{"formula": "CoAgAl intermetallic", "sg": "P3m1", "xc": "hybrid DFT (HSE06)", "remark": "another spin order may be lower", "magnetic moment per formula unit [μB]": 2.11}
{"formula": "RuRh", "sg": "Pm-3m", "xc": "DFT-PBEsol", "remark": "doubtful; another spin order may be lower", "magnetic moment per formula unit [μB]": 0.53}
{"formula": "BaGa2Si2 (barium gallium silicide)", "sg": "I4/mmm", "xc": "DFT (r2SCAN)", "magnetic moment per formula unit [μB]": 0.00}
{"formula": "NaAlSe2 (sodium aluminum selenide)", "sg": "I-42d", "xc": "r²SCAN+rVV10", "magnetic moment per formula unit [μB]": 0.00}
{"formula": "Hf2TiCo3As3 (hafnium titanium cobalt arsenide)", "sg": "P3m1", "xc": "DFT (r2SCAN)", "magnetic moment per formula unit [μB]": 0.00}
{"formula": "Zn4CrSn3P16O48", "sg": "P1", "xc": "DFT (r2SCAN)", "remark": "the magnetic order is undecided", "magnetic moment per formula unit [μB]": 4.00}
{"formula": "CaAgCuF6 (calcium silver copper fluoride)", "sg": "P-31c", "xc": "DFT (r2SCAN)", "magnetic moment per formula unit [μB]": 0.00}
{"formula": "UFe4Al8 intermetallic", "sg": "I4/mmm", "xc": "r²SCAN+SOC", "remark": "doubtful", "magnetic moment per formula unit [μB]": 4.22}
{"formula": "MnO", "sg": "R3m", "xc": "hybrid DFT (HSE06)", "remark": "not the ground state", "magnetic moment per formula unit [μB]": 5.0}
{"formula": "CrVS3 (chromium vanadium sulfide)", "sg": "R-3", "xc": "DFT (r2SCAN)", "magnetic moment per formula unit [μB]": 2.0}
{"formula": "Ni3Pt4Cu", "sg": "P4/mmm", "xc": "DFT (r2SCAN)", "remark": "another spin order may be lower", "magnetic moment per formula unit [μB]": 4.18}
{"formula": "Li2Si2O5 (LS2)", "sg": "Ccc2", "xc": "DFT (r2SCAN)", "magnetic moment per formula unit [μB]": 0.00}
{"formula": "GdHO2", "sg": "P21/m", "xc": "hybrid DFT (HSE06)", "remark": "other calculations of this phase find no net moment", "magnetic moment per formula unit [μB]": 7.0}
{"formula": "ScCr2Ge2 (scandium chromium germanide)", "sg": "I4/mmm", "xc": "DFT-PBEsol", "magnetic moment per formula unit [μB]": 0.00}
{"formula": "perovskite rubidium cobalt trifluoride", "xc": "RPBE", "remark": "in its own antiferromagnetic order", "magnetic moment per formula unit [μB]": 0.00}
{"formula": "FeRhS4 (iron rhodium sulfide)", "sg": "P21/c", "xc": "DFT (r2SCAN)", "magnetic moment per formula unit [μB]": 0.86}
{"formula": "Nb7Ru6B8", "sg": "P6/m", "xc": "DFT (r2SCAN)", "magnetic moment per formula unit [μB]": 0.00}
{"formula": "Ba3NbAs3Se", "sg": "Pnma", "xc": "r²SCAN+rVV10", "magnetic moment per formula unit [μB]": 0.00}
{"formula": "Li2PtIn intermetallic", "sg": "F-43m", "xc": "DFT (r2SCAN)", "magnetic moment per formula unit [μB]": 0.00}
{"formula": "Ho2Pt intermetallic", "sg": "Pnma", "xc": "DFT-PBEsol", "remark": "4f moments left out", "magnetic moment per formula unit [μB]": 0.00}
{"formula": "L12 TiCo3", "sg": "Pm-3m", "xc": "DFT (r2SCAN)", "remark": "doubtful", "magnetic moment per formula unit [μB]": 2.81}
{"formula": "Li3NbO4 (trilithium niobate)", "sg": "I-43m", "xc": "hybrid DFT (HSE06)", "magnetic moment per formula unit [μB]": 0.00}
{"formula": "V2Si4O13", "sg": "C2", "xc": "r²SCANh", "magnetic moment per formula unit [μB]": 0.00}
{"formula": "Zr4V3CrAs4", "sg": "P21/m", "xc": "DFT (r2SCAN)", "magnetic moment per formula unit [μB]": 0.00}
{"formula": "WMo3Se8", "sg": "P-6m2", "xc": "r²SCAN+rVV10", "magnetic moment per formula unit [μB]": 0.00}
{"formula": "RbVCl3", "sg": "Pm-3m", "xc": "r²SCAN+U", "magnetic moment per formula unit [μB]": 0.00}
{"formula": "Mn4V2O9 (manganese vanadium oxide)", "sg": "P-3c1", "xc": "r²SCAN+U", "magnetic moment per formula unit [μB]": 0.00}
{"formula": "Mg4ZnSe5", "sg": "P21", "xc": "DFT (r2SCAN)", "magnetic moment per formula unit [μB]": 0.00}
{"formula": "EuClF (europium(II) chloride fluoride)", "sg": "P-62m", "xc": "DFT (r2SCAN)", "remark": "the magnetic order is undecided", "magnetic moment per formula unit [μB]": 7.00}
{"formula": "YNpSb2 (yttrium neptunium antimonide)", "sg": "P4/mmm", "xc": "WC", "remark": "another spin order may be lower", "magnetic moment per formula unit [μB]": 3.91}
{"formula": "Fe7Pt intermetallic", "sg": "Im-3m", "xc": "DFT (LDA)", "magnetic moment per formula unit [μB]": 16.92}
{"formula": "hexagonal Laves phase FeBe2", "xc": "DFT (r2SCAN)", "magnetic moment per formula unit [μB]": 2.1}